Computed values

Pb (100) (Fm-3m) deposited on Sb2AsS2 (20-1) (C2/m); r²SCAN+rVV10 with HSE06 band edges (remark: this method failed a lab check: a barrier's change between two metals on one substrate); barrier height ΦBn: 0.270 eV; barrier height ΦBp: 0.336 eV
interfacial Zn occupying the Ga site in the HfN(111)/GaN(0001) junction, 2.85 x 10^14 cm^-2; HSE (remark: another sort of site lies lower; the cell has a built-in field; a lone dopant may differ; an idealized interface; the same calculation in r2SCAN failed its lab check on Si and Ge); electron Schottky barrier height: 1.93 eV; φB,p: 1.27 eV
Co (110) (Fm-3m) deposited on TiS3 (001) (P21/m); r²SCAN+rVV10 with HSE06 band edges (remark: this method failed a lab check: a barrier's change between two metals on one substrate); barrier height ΦBn: 0.19 eV; barrier height ΦBp: 0.89 eV
AuSn4 (001) (Ccce) deposited on La2Pd2O5 (100) (P42/m); r²SCAN+rVV10 with HSE06 band edges (remark: this method failed a lab check: a barrier's change between two metals on one substrate); barrier height ΦBn: 0.58 eV; barrier height ΦBp: 2.28 eV
Y3Si5 on BeTe(001); r²SCAN with HSE06 band edges (remark: this method failed a lab check: a barrier's change between two contacts on one III–V crystal; this method failed a lab check: a barrier's change between two nitrides or other such compounds on Si or Ge); barrier height ΦBn: 2.07 eV; barrier height ΦBp: 0.340 eV
Ti2N (110) (P42/mnm) deposited on ZnTe (110) (F-43m); r²SCAN+rVV10 with HSE06 band edges (remark: this method failed a lab check: a barrier's change between two metals on one substrate); barrier height ΦBn: 0.88 eV; barrier height ΦBp: 1.15 eV
Mo2N (101) (I41/amd) deposited on DyNiSb (110) (F-43m); r²SCAN+rVV10 with HSE06 band edges (remark: this method failed a lab check: a barrier's change between two metals on one substrate; 4f levels left out); barrier height ΦBn: 0.307 eV; barrier height ΦBp: 0.125 eV
monolayer WSSe (Se side down) on AuIn2(111); r²SCAN+rVV10 with HSE06 band edges (remark: this method failed a lab check: a barrier's change between two contacts, against spectra); barrier height ΦBn: 0.835 eV; barrier height ΦBp: 1.095 eV
ZrRu (111) (Pm-3m) deposited on MoTe2 (0001) (P63/mmc); r²SCAN+rVV10 with HSE06 band edges (remark: this method failed a lab check: a barrier's change between two metals on one substrate); barrier height ΦBn: 0.36 eV; barrier height ΦBp: 0.85 eV
ScAl3 (110) (Pm-3m) deposited on CaMg2N2 (10-11) (P-3m1); r²SCAN+rVV10 with HSE06 band edges (remark: this method failed a lab check: a barrier's change between two metals on one substrate); barrier height ΦBn: 1.10 eV; barrier height ΦBp: 2.21 eV
Co (0001)/tetragonal zirconia-type ZrO2 (001) interface; r²SCAN+rVV10 with HSE06 band edges; barrier height ΦBn: 1.31 eV
Pt(111) on Li2CO3(001) (zabuyelite structure); r²SCAN+rVV10 with HSE06 band edges; barrier height ΦBn: 4.98 eV